Simulation summary

PET-OMat-S (machine-learned potential) run on Ti₆W₅Al (Immm) finished: unit-cell volume = 386.5 Å³, number of formula units Z = 2
r2SCAN+rVV10 run on SnO (I4/m) finished: unit-cell volume (Z = 8) = 342.1 Å³
r2SCAN+U run on MgMnGeO4 (Imma) finished: unit-cell volume (Z = 4) = 306.9 Å³
MACE-MPA-0 (machine-learned potential) run on ZrCoNiZn (F-43m) finished: unit-cell volume = 225.5 Å³, number of atoms in the cell = 16
hybrid DFT (HSE06) run on Ag₆Al (C2/m) finished: unit-cell volume (Z = 2) = 242.1 Å³, volume per atom = 17.29 Å³
DFT-PBEsol run on LaY2In3 (P4/mmm) finished: unit-cell volume = 159.8 Å³, number of atoms in the cell = 6, volume per atom = 26.63 Å³
MS1 run on ZrTa₃O₆ (R3̄) finished: unit-cell volume (hexagonal axes, Z = 6) = 843.4 Å³, volume per atom = 14.06 Å³
r2SCAN+rVV10 run on KCu₂PSe₄ (P3₁21) finished: unit-cell volume (24 atoms) = 549.4 Å³, volume per atom = 22.89 Å³
r2SCAN+rVV10 run on Ti2Ta3HgF2 (Cm) finished: unit-cell volume = 252.2 Å³, number of atoms in the cell = 16
GAM run on CsAg₂TlSe₂ (P3̄m1) finished: unit-cell volume (Z = 1) = 200.4 Å³
DFT (r2SCAN) run on NaLaBi₂O₆ (R3) finished: unit-cell volume (hexagonal axes) = 462.5 Å³, number of formula units Z = 3
rev-vdW-DF2 run on NbMo₃Se₆Te₂ (P3m1) finished: unit-cell volume (Z = 1) = 263.7 Å³